Compound & Space group & Method & Calculated least direct gap [eV] & Calculated band gap with spin-orbit coupling [eV] \\
\hline
CsHgScTe$_{3}$ & Cmcm & HSE06 hybrid DFT & 1.49 & 1.24 \\